We ran GGA-PBEsol on Ba2BiSbO6 [P4/mmm] and found that its cell volume V is 158.2 Å³ and its number of formula units Z is 1.